Q: What does HSE06 give for holes trapped by the film itself in amorphous Hf0.3333O0.6667 (arithmetic mean over sites) (remark: this method missed its lab check; a learned potential made the glass)?
A: The +1 → 0 charge transition level above the valence band top, atoms fixed in the relaxed structure of charge state +1 is 2.80 eV and the vertical CTL (+1 → 0) depth from the CBM is 2.82 eV.

Task: estimate the r²SCAN result for MnSc2Se2S2 (Cm) (at 300 K).
Answer: force from third-order IFCs as % of that from second-order IFCs at classical thermal displacements 19, Γ_4ph as a percentage of Γ_total for heat-carrying phonons 8 and Wigner coherence term as a percentage of total κL 7

Task: estimate the PBEsol+DMFT result for GaPd14V (P4/mmm).
Answer: largest lasting magnetic moment of any d shell in the paramagnetic regime 0.982 μ_B and largest unscreened (instantaneous) d-shell local moment 2.102 μ_B

Task: estimate the GAM result for SnNiCo2 (P4/mmm) (in the Pd2NiSn lattice).
Answer: net magnetization 0.90 Bohr magnetons per atom

Q: What does r²SCAN give for Zn2BaSi2O7 (Cmcm) (T = 300 K)?
A: The upper cut-off frequency enclosing 50% of the integrated spectral thermal conductivity κ(ω) is 50 cm^-1 and the upper cut-off frequency enclosing 90% of the integrated spectral thermal conductivity κ(ω) is 140 cm^-1.

Q: What does HSE06 give for Zr2O (P42/mnm)?
A: The calculated Eg is 0.00 eV.

Q: What does r²SCAN give for W2Sr3N6 (I4/mmm)?
A: The 4d-projected local density of states at the Fermi level per eV per strontium atom is 0.023, the 5d-projected local density of states at the Fermi level per eV per tungsten atom is 0.083 and the 2p-projected local density of states at the Fermi level per eV per nitrogen atom is 0.14.

Q: What does r2SCAN+rVV10 give for Cs2RbBi (P63/mmc)?
A: The bismuth 6p occupation number per atom is 4.7 and the Bi 6p-band center vs. VBM (occupied states) is -0.40 eV.

Q: What does r2SCAN+rVV10 give for the (211) surface of TeF6 (Pnma)?
A: The surface energy σ is 0.13 J/m².

Q: What does r²SCAN give for Ta3Ru4Ga (P4/mmm)?
A: The shortest Ru–Ga distance is 2.67 angstrom and the shortest Ta–Ru distance is 2.67 angstrom.

Task: estimate the HSE06 result for the (100) Cr2CoSe4 surface (C2/m) (Cr-terminated, with Se beneath, from the bulk band edges).
Answer: E_vac − E_VBM 6.93 eV

Q: What does r²SCAN give for MgW2O6 (P-31m)?
A: The mean density of states in a window of roughly ±0.2 eV centred on EF is 0.711 states/eV per atom.

Q: What does r2SCAN+rVV10 give for IrSBr (Pmmn)?
A: The effective mass of electrons is 0.22 m_0.

Task: estimate the r2SCAN+U result for CrIn3F6 (Fm-3m).
Answer: effective mass of electrons 0.51 m_0

Task: estimate the HSE06 result for inverse spinel Fe2CuO4 (Imma).
Answer: calculated Eg 2.61 eV

Task: estimate the r2SCAN+rVV10 with HSE06 band edges result for a S-on-Se antisite defect in PdGeSeS2 (C2/m) (in the growth limit that most favours this defect).
Answer: formation energy E_f of the defect with charge 0 for a Fermi level at the top of the valence band 0.08 eV

Task: estimate the HSE06 result for W on La's site in amorphous La2O3 (mean over sites) (remark: this method failed its lab check; a learned potential made the glass).
Answer: (+3/+2) charge transition level above the VBM 3.18 eV, (+3/+2) charge transition level below the CBM 1.60 eV, (+2/+1) charge transition level above the VBM 3.30 eV, (+2/+1) charge transition level below the CBM 1.47 eV, (+1/0) charge transition level above the VBM 3.80 eV and (+1/0) charge transition level below the CBM 0.97 eV

Q: What does r2SCAN+rVV10 give for SrNa2Br4 (Imma)?
A: The bromine 4p occupation number per atom is 5.8 and the Br 4p-band center vs. VBM (occupied states) is -0.90 eV.

Task: estimate the r2SCAN+rVV10 and r2SCAN result for SeS (P212121).
Answer: second-order elastic constant C11 28.9 GPa, second-order elastic constant C12 8.2 GPa, second-order elastic constant C13 6.1 GPa, second-order elastic constant C22 21.5 GPa, second-order elastic constant C23 10.1 GPa and second-order elastic constant C33 17.3 GPa

Q: What does r2SCAN+rVV10 give for I41/a BaMoO4(101) on P42/mnm TiO2(101)?
A: The work of separation is 0.856 J/m², the closest atomic contact across the interface is 1.95 angstrom and the dipole-induced potential shift at the interface is -2.34 eV.

Task: estimate the r²SCAN result for Ca3TaN3 (Cmcm).
Answer: calculated Eg 0.97 eV

Task: estimate the r²SCAN result for Tb2FeCoC2 (P42/mcm) (remark: 4f levels left out).
Answer: calculated Eg 0.00 eV

Q: What does r2SCAN+U give for VCr3Na3O8 (C2)?
A: The electron effective mass along the b axis is 2.0 m_0 and the electron effective mass at 2° from the c axis is 9.7 m_0.

Q: What does r²SCAN give for Zr4CaS8 (R-3m)?
A: The real permittivity ε′ at 633 nm is 6.2 and the ε2 at 633 nm is 0.23.

Q: What does r²SCAN give for CuRhSr3 (P21/m)?
A: The 4d-projected local density of states at the Fermi level per eV per strontium atom is 0.34, the 4d-projected local density of states at the Fermi level per eV per rhodium atom is 0.25 and the 3d-projected local density of states at the Fermi level per eV per copper atom is 0.048.

Q: What does HSE06 give for Ir2CaBaN2 (P-4m2)?
A: The calculated fundamental gap including spin–orbit effects is 0.00 eV.

Q: What does r2SCAN+U give for Co2NiSrF8 (P2/m)?
A: The second-order elastic constant C46 is 13.9 GPa.

Task: estimate the r2SCAN+rVV10 result for AgGaTeS (Cc).
Answer: lattice vibrational free energy at 50 K 27 meV per atom, lattice vibrational free energy at 100 K 21 meV per atom, lattice vibrational free energy at 200 K -4 meV per atom, lattice vibrational free energy at 298 K -40 meV per atom, lattice vibrational free energy at 600 K -193 meV per atom and lattice vibrational free energy at 1000 K -455 meV per atom

Task: estimate the PBEsol+SOC result for alpha-Th.
Answer: superconducting Tc (mu* = 0.10) 1.0 K and superconducting Tc (mu* = 0.16) 0.27 K

Task: estimate the r²SCAN result for Sc3MnGa2 (Cmmm).
Answer: shear modulus 40.2 GPa, Young's modulus of elasticity 103 GPa, negative ratio of transverse to axial strain 0.28, theoretical density 4.82 g cm⁻³, bulk modulus −V(∂P/∂V) 78.5 GPa and universal anisotropy index (5G_V/GR + KV/KR − 6) 2.5

Q: What does r2SCAN+U give for IrNiLiF6 (P42nm)?
A: The electric field gradient Vzz at Li is -0.023 ×10²¹ V/m², the Li quadrupolar coupling constant CQ (absolute value) is 0.022 MHz, the position of the highest-frequency peak in the lithium NQR spectrum is 0.011 MHz and the electric field gradient Vzz at Ni is -0.88 ×10²¹ V/m².

Q: What does r²SCAN give for Al4Sr10Si6O (Immm)?
A: The O quadrupolar coupling constant CQ (absolute value) is 2.75 MHz and the position of the highest-frequency peak in the oxygen NQR spectrum is 0.764 MHz.